Simulation summary

crystal  space group  theory  result  measured
AuLaSrTe$_3$  Pnma  r2SCAN+rVV10  energy above hull 44 meV/atom; cohesive energy 4.37 eV/atom; density 6.94 g/cm³; formation energy with spin-orbit coupling -1.448 eV/atom  -
Li2MgVF6  R3  r2SCAN+U  energy above hull 20 meV/atom; density 3.25 g/cm³  -
Ba4Fe3MoO12  P4/mmm  r2SCAN+U  energy above hull 19 meV/atom; density 6.44 g/cm³  -
Ba$_2$LaLiTe$_4$  P2/m  r2SCAN+rVV10  energy above hull 73 meV/atom; cohesive energy 4.34 eV/atom; density 5.15 g/cm³; formation energy with spin-orbit coupling -1.794 eV/atom  -
C$_{10}$H$_6$O$_2$S$_2$  P2$_1$/c  r2SCAN+rVV10  energy above hull 273 meV/atom; cohesive energy 5.23 eV/atom; density 1.67 g/cm³  -
C26H18Cl6N2O2  P-1  r2SCAN+rVV10  energy above hull 297 meV/atom; cohesive energy 5.02 eV/atom; density 1.60 g/cm³  -
H$_2$O$_6$OsRb$_3$  P2$_1$/m  r2SCAN  energy above hull 1 meV/atom; cohesive energy 4.13 eV/atom; density 4.68 g/cm³; formation energy with spin-orbit coupling -1.459 eV/atom  -
CsHNaP  P3m1  r2SCAN+rVV10  energy above hull 0.0 meV/atom; cohesive energy 2.40 eV/atom; density 2.91 g/cm³  -
Ac$_2$H$_2$IP  P$\bar{3}$m1  r2SCAN  energy above hull 0.0 meV/atom; cohesive energy 4.07 eV/atom; density 7.04 g/cm³; formation energy with spin-orbit coupling -1.336 eV/atom  -
Cl$_7$KLa$_2$  Cmmm  r2SCAN+rVV10  energy above hull 120 meV/atom; cohesive energy 4.51 eV/atom; density 2.78 g/cm³  -
C$_{18}$H$_{28}$N$_2$Si$_2$  P$\bar{1}$  r2SCAN+rVV10  energy above hull 158 meV/atom; cohesive energy 4.59 eV/atom; density 1.21 g/cm³  -
GaI$_6$Pa  C2/m  r2SCAN+rVV10  energy above hull 29 meV/atom; cohesive energy 3.19 eV/atom; density 5.15 g/cm³; formation energy with spin-orbit coupling -0.864 eV/atom  -
Al$_2$Ba$_3$S$_6$  C2/c  r2SCAN+rVV10  energy above hull 3 meV/atom; cohesive energy 4.99 eV/atom; density 3.72 g/cm³  -
Cr$_2$LiO$_8$Rb$_3$  P$\bar{3}$m1  r2SCAN  energy above hull 24 meV/atom; cohesive energy 4.52 eV/atom; density 3.63 g/cm³  -
Cs$_5$F$_6$K  C2/m  r2SCAN  energy above hull 14 meV/atom; cohesive energy 3.65 eV/atom; density 4.40 g/cm³  -
irarsite (AsIrS)  P2$_1$3  r2SCAN  energy above hull 6 meV/atom; cohesive energy 5.01 eV/atom; density 10.13 g/cm³; formation energy with spin-orbit coupling -0.688 eV/atom  AsIrS (pyrite-type derivative): density 10.23 g/cm³ (298 K, X-ray density)
I$_2$Te$_2$U  C2/m  r2SCAN+rVV10  energy above hull 7 meV/atom; cohesive energy 3.66 eV/atom; density 6.41 g/cm³; formation energy with spin-orbit coupling -0.869 eV/atom  -
C$_7$H$_6$O$_4$S$_3$  P2$_1$/c  r2SCAN+rVV10  energy above hull 262 meV/atom; cohesive energy 4.75 eV/atom; density 1.79 g/cm³  -
Zn2Ta2O7  C2/m  r2SCAN  energy above hull 101 meV/atom; cohesive energy 6.00 eV/atom; density 6.79 g/cm³; formation energy with spin-orbit coupling -2.480 eV/atom  -
C$_6$H$_8$Cl$_2$N$_4$  C2/c  r2SCAN+rVV10  energy above hull 251 meV/atom; cohesive energy 4.51 eV/atom; density 1.59 g/cm³  -
Mn$_3$O$_{12}$P$_3$Sr  Imma  r2SCAN+U  energy above hull 0.0 meV/atom; density 3.75 g/cm³  -
MoO$_{12}$P$_4$  C2/c  r2SCAN+U  energy above hull 33 meV/atom; density 3.13 g/cm³  MoO12P4 (phase not stated): density 3.28 g/cm³ (powder, 273 K)
Cl$_4$Os  Cmmm  r2SCAN+rVV10  energy above hull 0.0 meV/atom; cohesive energy 3.45 eV/atom; density 4.74 g/cm³; formation energy with spin-orbit coupling -0.686 eV/atom  Cl4Os (cubic, P4332): formation enthalpy -255 kJ/mol, or -0.529 eV/atom (298 K); Cl4Os (phase not stated): density 4.38 g/cm³ (293 K)
C$_{16}$H$_6$O$_8$Pb$_2$  C2/m  r2SCAN+rVV10  energy above hull 172 meV/atom; cohesive energy 5.73 eV/atom; density 3.54 g/cm³; formation energy with spin-orbit coupling -0.513 eV/atom  -
Ca$_3$Ge$_2$Ni$_6$  Im$\bar{3}$m  r2SCAN  energy above hull 45 meV/atom; cohesive energy 4.14 eV/atom; density 5.90 g/cm³  -
CsLaSe$_3$Sn  P2$_1$/m  r2SCAN+rVV10  energy above hull 28 meV/atom; cohesive energy 4.29 eV/atom; density 4.70 g/cm³; formation energy with spin-orbit coupling -1.526 eV/atom  -
CaCs$_{10}$Sn$_{12}$  I$\bar{4}$3m  r2SCAN  energy above hull 12 meV/atom; cohesive energy 2.51 eV/atom; density 4.44 g/cm³; formation energy with spin-orbit coupling -0.425 eV/atom  -
O$_3$W  P2$_1$/c  r2SCAN  energy above hull 0.0 meV/atom; cohesive energy 6.44 eV/atom; density 7.25 g/cm³; formation energy with spin-orbit coupling -2.298 eV/atom  O3W (monoclinic, P21/c): formation enthalpy -842.7 kJ/mol (298 K); O3W (triclinic, P-1): cohesive energy 6.3084 eV per atom (0 K), density 7.16 g/cm³
F$_6$Fr$_3$Ir  C2/m  r2SCAN  energy above hull 11 meV/atom; density 7.11 g/cm³; formation energy with spin-orbit coupling -2.458 eV/atom  -
Sr3HfGe2O9  P-3m1  r2SCAN  energy above hull 36 meV/atom; cohesive energy 5.87 eV/atom; density 6.80 g/cm³; formation energy with spin-orbit coupling -2.861 eV/atom  -
MgO$_{12}$Pu$_3$Rb$_2$  R$\bar{3}$m  r2SCAN  energy above hull 40 meV/atom; cohesive energy 5.11 eV/atom; density 6.10 g/cm³; formation energy with spin-orbit coupling -2.588 eV/atom  -
BrF$_2$HgNa  P2$_1$/m  r2SCAN+rVV10  energy above hull 47 meV/atom; cohesive energy 2.83 eV/atom; density 5.88 g/cm³; formation energy with spin-orbit coupling -1.799 eV/atom  -